orthorhombic CaPtGe2 (Immm) by r²SCAN -> rise of the highest Raman-active line for 1% of linear compression 18.21 cm⁻¹